Simulation summary

| crystal | symmetry | system | method | remark | defect formation energy with E<sub>F</sub> halfway between the VBM and CBM [eV] |
|---|---|---|---|---|---|
| ordered SrSe<sub>0.75</sub>S<sub>0.25</sub> | No. 123 | substitutional holmium impurity at the strontium site, Wyckoff 1a (0, 0, 0), at the chemical potential limit that most favors the defect | r2SCAN+rVV10 with HSE06 band edges | further charges may be stable | -0.61 |
| ordered In<sub>0.5</sub>Al<sub>0.5</sub>Sb | No. 160 | missing antimony atom, Wyckoff 3a (0, 0, 0.62), at the chemical potential limit that most favors the defect | r2SCAN+rVV10 with HSE06 band edges | further charges may be stable | 1.62 |
| CdAg<sub>2</sub>SiTe<sub>4</sub> | No. 121 | interstitial hydrogen atom, in the growth limit that most favours this defect | r2SCAN+rVV10 with HSE06 band edges | - | 1.54 |
| Al<sub>2</sub>InP<sub>3</sub> | No. 9 | substitutional magnesium impurity at the aluminum site, Wyckoff 4a (0.0, 0.25, 0.5), at the chemical potential limit that most favors the defect | r2SCAN with HSE06 band edges | - | 0.56 |
| half-Heusler RuVSb | - | substitutional tellurium impurity at the antimony site, in the growth limit that most favours this defect | r2SCAN with HSE06 band edges | - | 0.59 |
| beta-gallium(III) oxide | - | substitutional arsenic impurity at the oxygen site, 4i site, fractional coordinates 0.5, 0, 0.76, growth regime where this defect forms most readily | r2SCAN with HSE06 band edges | further charges may be stable | 3.17 |
| TaAg<sub>3</sub>S<sub>4</sub> | No. 215 | substitutional chlorine impurity at the sulfur site, in the growth limit that most favours this defect | r2SCAN+rVV10 with HSE06 band edges | - | 1.81 |
| ZnCdMg<sub>2</sub>S<sub>4</sub> | No. 121 | substitutional indium impurity at the cadmium site, in the growth limit that most favours this defect | r2SCAN with HSE06 band edges | further charges may be stable | -0.25 |
| monoclinic PrHo3S6 | P21/m, #11 | F dopant on a S site, lattice site 2e (0.48, 0.25, 0.11), growth environment where the defect forms most readily | r2SCAN with HSE06 band edges | further charges may be stable | -0.36 |
| ordered CdTe<sub>0.25</sub>Se<sub>0.75</sub> | No. 25 | selenium-on-cadmium antisite defect, Wyckoff 1a (0, 0, 0), at the chemical potential limit that most favors the defect | r2SCAN+rVV10 with HSE06 band edges | - | 1.97 |
| ordered Cd<sub>0.5</sub>Zn<sub>0.5</sub>O | No. 33 | substitutional indium impurity at the cadmium site, in the growth limit that most favours this defect | r2SCAN with HSE06 band edges | Its formation energy is below zero at every Fermi level, so either the crystal takes up this defect in bulk, or a competing phase that would limit it isn't listed | -1.16 |
| Ag<sub>2</sub>CaO<sub>4</sub> | No. 88 | missing silver atom, equilibrated with the crystal's decomposition phases | r2SCAN with HSE06 band edges | - | 3.06 |